Simulation summary

Task: estimate the r²SCAN with HSE06 band edges result for interstitial H in reidite (ZrSiO4) (space group I41/a) (in the growth that favours it most).
Answer: formation energy with Fermi level at valence band top (charge +1) -1.45 eV and formation energy with Fermi level at valence band top (charge -1) 7.79 eV